Computed values

rSCAN predicts that Li1 N2 Ta1 (R-3m) has a CBM effective mass of 0.53 mₑ.
r2SCAN+U gives a v_Co[0] center in triple perovskite Ba3CoNb2O9 (under cobalt-rich conditions) an energy of formation of 4.45 eV.